Formula; Symmetry; Case; Method; Seebeck coefficient S at T = 600 K and doping concentration 1e+18 cm⁻³ [μV K⁻¹]; Seebeck coefficient S at T = 600 K and doping concentration 1e+19 cm⁻³ [μV K⁻¹]; Seebeck coefficient S at T = 600 K and doping concentration 1e+20 cm⁻³ [μV K⁻¹]; Seebeck coefficient S at T = 600 K and doping concentration 1e+21 cm⁻³ [μV K⁻¹]
Ba3Sc2S6 (barium scandium sulfide); I4/mmm, No. 139; hole-type charge carriers; HSE06 with spin–orbit coupling; 547; 350; 160; 54